DFT results

r2SCAN with HSE06 band edges gives Ag3Sn on AlGaN2(0001) (remark: this method failed its lab check) an electron barrier of 1.56 eV and a hole barrier of 2.62 eV.
r2SCAN+rVV10 with HSE06 band edges gives P63/mmc Nb2GaC(0001) on Fm-3m GeTe(111) (remark: this method failed a lab check: a barrier's change between two metals on one substrate) an electron barrier of -0.0186 eV and a hole barrier of 0.300 eV.